Simulation summary

crystal, space group, case, functional, remark, result
YMnAl5, #123, -, DFT (r2SCAN), -, Y-4d N(E_F) per eV per Y atom 0.46; Mn-3d N(E_F) per eV per Mn atom 0.99; Al-3p N(E_F) per eV per Al atom 0.26
Sb2TeSe2, #166, conduction electrons, HSE06+SOC, -, Seebeck coefficient at 900 K and a carrier concentration of 1e+18 cm⁻³ -121 μV/K; Seebeck coefficient at 900 K and a carrier concentration of 1e+19 cm⁻³ -341 μV/K; Seebeck coefficient at 900 K and a carrier concentration of 1e+20 cm⁻³ -220 μV/K; Seebeck coefficient at 900 K and a carrier concentration of 1e+21 cm⁻³ -114 μV/K
ZnAlBS4, #82, -, DFT (r2SCAN), -, mean on-site interatomic force constant (IFC) for Zn 113 N/m; mean on-site interatomic force constant (IFC) for Al 209 N/m; mean on-site interatomic force constant (IFC) for B 235 N/m; mean on-site interatomic force constant (IFC) for S 190 N/m
HfMoN, #129, -, DFT (r2SCAN), -, hyperbolic window width ΔE 0.00 eV; metric chroma (C*) 9; lightness in CIE L*a*b* colour space 70; a* 6; yellowness (b*) -6; minimum plasma energy over polarizations 4.40 eV
CsLi2Sb, Pmmn, "Bi substituting for Sb, 1 in 8", hybrid DFT (HSE06), -, calculated widest DOS gap near the Fermi level E_F 1.332 eV; calculated energy gap between occupied and unoccupied states 1.332 eV
Pb4Zr3TiO12, #1, "Ti-on-Zr antisite defect, site 1a at 0.14 0.69 0.37, in the growth that favours it most", r²SCAN with HSE06 band edges, -, formation energy E_f of the defect with charge 0 for a Fermi level at the top of the valence band 0.02 eV; formation energy E_f of the defect with charge -1 for a Fermi level at the top of the valence band 3.50 eV; formation energy E_f of the defect with charge -2 for a Fermi level at the top of the valence band 7.10 eV
Sr4S3, R-3m, -, r²SCAN+rVV10, -, imaginary part of the interband dielectric function at 3 eV 0.30; imaginary part of the interband dielectric function at 5 eV 4.0
MnPd2, Pnma, at 300 K, DFT (r2SCAN), "metallic, and in good metals electrons carry most of the heat; the lattice part leaves out scattering by electrons, so may be too high", κ_ph ∥ a 4.5 W/m·K; κ_ph ∥ b 4.2 W/m·K; lattice thermal conductivity along [001] 4.0 W/m·K
ZrNb3O, P4/nmm, -, DFT (r2SCAN), -, cell volume per atom 15.8 A^3/atom
EuAg4In8, #139, -, DFT (r2SCAN), -, K_0 60 GPa
VMnGe, #62, -, DFT (r2SCAN), -, elastic constant C11 169 GPa; elastic constant C12 89.9 GPa; elastic constant C13 32.6 GPa; elastic constant C22 90.9 GPa; elastic constant C23 76.0 GPa; elastic constant C33 184 GPa
Ba5(BO3)3(CN), #20, -, DFT (r2SCAN), -, "highest phonon frequency ω_max 2120 cm⁻¹; DOS-weighted average phonon frequency ω_av 419 cm⁻¹; Debye temp. (from avg. phonon frequency) 804 K; largest phonon DOS gap 797 cm⁻¹; zero-point energy 77.9 meV per atom; constant-volume specific heat (Cv, 298 K) 0.389 J g⁻¹ K⁻¹"